Simulation summary

Pd13Si2 (P-1), (1-21) surface | DFT (r2SCAN) | surface energy: 1.50 J/m²
Re1 Zr8 (C2/m), (403̄) surface plane | DFT (r2SCAN) | surface energy: 1.72 J/m²
α-Fe₆Ga₅, (001) surface plane | DFT (r2SCAN) | surface energy: 1.62 J/m²
Ba1 Cu1 Pd1 Si1 (R3m), (112̄0) surface plane, 4.2 Å film | MS1 (remark: doubtful: it includes the strain energy of another functional's geometry) | surface energy: 0.86 J/m²
Mg1 N3 Rb1 W1 (Cmcm), (010) surface plane | r2SCAN+rVV10 | surface energy: 0.98 J/m²
As1 In3 S1 Se2 (Cm), (201̄) surface plane | r2SCAN+rVV10 | surface energy: 0.47 J/m²
Mg1 Ni1 O3 (Pnma), (001) surface plane, 9.7 Å film | vdW-DF3-opt1 (remark: doubtful: it includes the strain energy of another functional's geometry) | surface energy: 1.68 J/m²
Ge1 Si9 Ta2 W3 (I4mm), (107) surface plane | r2SCAN+rVV10 | surface energy: 2.45 J/m²
Al2 Ni1 (Fm3̄m), (110) surface plane, no spin | DFT (r2SCAN) | surface energy: 1.64 J/m²
Al8 Dy1 Fe4 (I4/mmm), (110) surface plane, top layer a half-occupied layer of Fe, then 2 Al | DFT (r2SCAN) | surface energy: 2.01 J/m²
BaMg2O3 (Immm), (105) surface | DFT (r2SCAN) | surface energy: 1.12 J/m²
Ba1 H4 Mg1 (Cmcm), (010) surface plane, top layer 2 H, then Ba | DFT (r2SCAN) | surface energy: 0.30 J/m²